First-principles data

At the DFT-r2SCAN level, YNi2In (P63/mmc, hexagonal) shows a unit cell volume of 141.1 Å³ and a number of formula units Z of 2.
At the PET-MAD-S 1.6 (machine-learned potential) level, rock-salt CdS shows a volume of the conventional unit cell of 161.6 Å³, a number of atoms in the cell of 8 and a volume per atom of 20.20 Å³.
At the DFT-r2SCAN level, TaFeSi (Pnma) shows a conventional cell volume of 163.6 Å³ and a number of formula units Z of 4.
At the DFT (LDA) level, cubic EuTiO3 shows a unit cell volume of 56.60 Å³ and a number of atoms in the cell of 5.
According to DFT (LDA), GaSiCN (P3m1, trigonal) has a conventional cell volume (4 atoms) of 42.98 Å³.
According to DFT-PBEsol, PtNi3 (P4/mmm, tetragonal) has a volume of the conventional unit cell (4 atoms) of 46.87 Å³ and a volume per atom of 11.72 Å³.
At the DFT-r2SCAN level, AlSnGe2C3N (Pm, monoclinic) shows a unit cell volume of 101.3 Å³ and a number of atoms in the cell of 8.
According to PET-OMAD-S (machine-learned potential), CdAlGaTe4 (I-4) has a volume of the unit cell of 441.6 Å³ and a number of atoms in the cell of 14.
At the r²SCAN+rVV10 level, RbLiReBr6 (P-31c) shows a volume of the conventional unit cell (Z = 2) of 593.6 Å³.
According to DFT-PBEsol, Mg3Cu2Zn2P4 (P-3m1, trigonal) has a cell volume of 177.0 Å³ and a number of formula units Z of 1.
At the DFT-r2SCAN level, Mn2GeO6 (P-421m, tetragonal) shows a conventional cell volume of 166.1 Å³, a number of atoms in the cell of 18 and a volume per atom of 9.230 Å³.
At the PET-MAD-S 1.6 (machine-learned potential) level, Zn2SnTe4 (P-42m, tetragonal) shows a unit cell volume of 225.5 Å³ and a number of formula units Z of 1.
According to MACE-MPA-0 (a learned potential that was trained on PBE), at its own relaxed structure and not DFT's, ottemannite Sn2S3 (Pnma) has a conventional cell volume of 506.0 Å³ and a number of formula units Z of 4.
At the DFT-HSE06 level, LiTaS3 (R3c, rhombohedral) shows a volume of the conventional unit cell (hexagonal axes, 30 atoms) of 569.8 Å³ and a volume per atom of 18.99 Å³.
According to DFT-r2SCAN, CuAlTe2 (I-42d, tetragonal) has a volume of the unit cell (16 atoms) of 438.2 Å³.
At the SevenNet-l3i5 (machine-learned potential) level, TiTaNbC3 (P3m1, trigonal) shows a cell volume V of 65.95 Å³ and a number of formula units Z of 1.
At the r²SCAN+rVV10 level, K2PaCl6 (C2/m, monoclinic) shows a conventional cell volume (Z = 2) of 543.1 Å³.
According to DFT-PBEsol, In2BiSbO8 (Immm, orthorhombic) has a volume of the conventional unit cell of 310.1 Å³, a number of formula units Z of 2 and a volume per atom of 12.92 Å³.
According to OFR2, YbP (Fm-3m) has a unit cell volume of 171.4 Å³ and a number of formula units Z of 4.
At the DFT-PBEsol level, Zn4Te2SSe (Cm) shows a unit cell volume of 387.9 Å³ and a number of formula units Z of 2.
At the r²SCAN+rVV10 level, KSb4O6Br (P6/mmm) shows a unit cell volume (Z = 1) of 261.2 Å³ and a volume per atom of 21.77 Å³.
At the r²SCAN+rVV10 level, Ni6SiS2 (I4mm, tetragonal) shows a conventional cell volume (18 atoms) of 212.6 Å³.
At the MACE-MPA-0 (machine-learned potential) level, RuNbN2 (R-3m, rhombohedral) shows a conventional cell volume (hexagonal axes) of 125.1 Å³ and a number of atoms in the cell of 12.
According to DFT-r2SCAN, Y5NpN6 (C2/m, monoclinic) has a unit cell volume of 352.6 Å³ and a number of atoms in the cell of 24.